DFT results

AuV [P4/nmm]
functional: MACE-MPA-0 (machine-learned potential)
conventional cell volume (Z = 2): 61.88 Å³
volume per atom: 15.47 Å³